Calculated properties

YBi7Mo4O24 in P1 / r2SCAN / density ρ: 7.68 g cm⁻³ / ΔE vs. competing phases: 11 meV atom⁻¹ / cohesion energy: 5.00 eV per atom
chalcopyrite AlAgSe₂ in #122 / r2SCAN + SOC / spin-orbit split-off energy: 0.19 eV / magnitude of the valence-band spin splitting: 30 meV / valence-band spin-splitting coefficient α: 0.35 eV Å / CB spin splitting: 0.00 meV
orthorhombic CuHoS$_2$ in Pnma, holmium antisite on the copper site / HSE06 (remark: 4f levels left out) / (+2/+1) defect level above the top of the valence band: 2.00 eV / (+2/+1) defect level below the bottom of the conduction band: 0.63 eV / (+1/0) defect level above the top of the valence band: 2.25 eV / (+1/0) defect level below the bottom of the conduction band: 0.38 eV / (0/-1) defect level above the top of the valence band: 2.55 eV / (0/-1) defect level below the bottom of the conduction band: 0.08 eV
La4Ag in I4/mmm / r2SCAN / calculated band gap: 0.00 eV
L12 Ni₃Ti / r2SCAN / density ρ: 8.16 g cm⁻³ / ΔE vs. competing phases: 17 meV atom⁻¹ / cohesion energy: 5.11 eV per atom / DOS at the Fermi level: 0.18 per eV per atom
CsNiScBr6 in P312 / r2SCAN+U+rVV10 / μ_Ni: 1.65 μB / μ_Br: 0.04 μB
RuMoTi₃ in #63 / r2SCAN / J_s: 0.16 T / electron spin polarisation at ε_F: 25 %
Hf2Zr5B4N4 in P63/mmc / r2SCAN / net spin moment: 0.00 μB/atom
ordered LiCl₀.₅Br₀.₅ in #115, at 1 GPa / r2SCAN / softest optical mode frequency at q = 0 (negative if unstable): 87.58 cm-1 / mean electronic dielectric constant ε_∞: 2.579 / long-wavelength refractive index n_∞ averaged over polarisation directions: 1.606 / optical anisotropy Δn (n_e − n_o): -0.001
RhCoTi₂ in #123 / r2SCAN / average Bader volume per Ti atom: 9.8 Å^3 / average Bader volume per Co atom: 16.6 Å^3 / average Bader volume per Rh atom: 20.1 Å^3
TbNdBr₅ in #11 / HSE06 (remark: 4f moments left out) / maximum absolute local magnetic moment on Nd (atomic-sphere integration): 0.17 μB / maximum absolute local magnetic moment on Tb (atomic-sphere integration): 0.16 μB
Sc2Mo3O12 in Pbcn, holes / HSE06 (remark: The holes are so heavy that they may hop rather than move in bands, which the calculation assumes) / absolute Seebeck coefficient S(T = 600 K) at doping level N = 1e+18 cm⁻³: 795 μV/K / absolute Seebeck coefficient S(T = 600 K) at doping level N = 1e+19 cm⁻³: 596 μV/K / absolute Seebeck coefficient S(T = 600 K) at doping level N = 1e+20 cm⁻³: 399 μV/K / absolute Seebeck coefficient S(T = 600 K) at doping level N = 1e+21 cm⁻³: 205 μV/K
V₂Bi₄O₁₁ in #2 / r2SCAN / distance to the convex hull: 11 meV atom⁻¹ / cohesion energy: 4.80 eV per atom / density ρ: 7.41 g cm⁻³ / SOC-corrected formation energy: -1.758 eV per atom
SrCaAgBi in F-43m / r2SCAN+rVV10 shifted to the HSE06 gap / absorption coefficient at 589 nm from direct transitions: 38 per μm / theoretical maximum power conversion efficiency of a 0.5 μm thick solar cell from direct absorption: 0.6 %
Al₅Co₂Mn in #139 / PBEsol / formation enthalpy: -0.39 eV per atom
CoFeB₂ in #38, (100)-oriented surface, CoB termination above FeB and, on the other side, FeB termination above CoB / r2SCAN / γ_avg: 3.11 J m⁻² / mean direction-averaged surface stress (tensile positive): 2.6 N/m